First-principles data

| crystal | symmetry | theory | N(EF) with SOC [per eV per atom] | cohesive energy with SOC [eV per atom] |
|---|---|---|---|---|
| Ni2PtTa2 | P4/mbm | r2SCAN | 0.58 | 6.32 |